First-principles data

compound; space group; method; result
Ba2ZnF8; C2/m; r²SCAN; "E_above_hull 60 meV per atom; cohesive energy per atom 4.11 eV atom⁻¹; ρ_calc 5.05 g cm⁻³"
Na2ScTiS4; P2/m; r²SCAN; "E_above_hull 17 meV per atom; cohesive energy per atom 4.63 eV atom⁻¹; ρ_calc 2.86 g cm⁻³"
trigonal SnUCl₆; P3̄1c; r²SCAN+U; "E_above_hull 27 meV per atom; ρ_calc 3.84 g cm⁻³"
monoclinic PdCu₂F₆; C2/c; r²SCAN; "E_above_hull 112 meV per atom; cohesive energy per atom 3.49 eV atom⁻¹; ρ_calc 4.80 g cm⁻³"
trigonal NaRbTeF₆; P312; r²SCAN; "E_above_hull 99 meV per atom; cohesive energy per atom 3.60 eV atom⁻¹; ρ_calc 3.27 g cm⁻³; ΔH_f (incl. SOC) -2.551 eV atom⁻¹"
KBaPuBr6; P42nm; r²SCAN+U; "E_above_hull 55 meV per atom; ρ_calc 3.96 g cm⁻³"
trigonal MoZnF₆; P3̄1c; r²SCAN+U; "E_above_hull 6 meV per atom; ρ_calc 4.45 g cm⁻³"
trigonal Ca₂BaO₃; P3̄m1; r²SCAN; "E_above_hull 88 meV per atom; cohesive energy per atom 5.43 eV atom⁻¹; ρ_calc 4.58 g cm⁻³"
ZrC5H5Br3; P-1; r²SCAN+rVV10; "E_above_hull 88 meV per atom; cohesive energy per atom 4.83 eV atom⁻¹; ρ_calc 3.24 g cm⁻³"
monoclinic Sn₄HgBr₈; C2/m; r²SCAN+rVV10; "E_above_hull 65 meV per atom; cohesive energy per atom 2.74 eV atom⁻¹; ρ_calc 4.89 g cm⁻³; ΔH_f (incl. SOC) -0.686 eV atom⁻¹"
orthorhombic ZnCs₂SiTe₄; Fddd; r²SCAN+rVV10; "E_above_hull 34 meV per atom; cohesive energy per atom 3.01 eV atom⁻¹; ρ_calc 4.56 g cm⁻³; ΔH_f (incl. SOC) -0.749 eV atom⁻¹"
Rb3NpF7; Cm; r²SCAN+U; "E_above_hull 3 meV per atom; ρ_calc 4.41 g cm⁻³"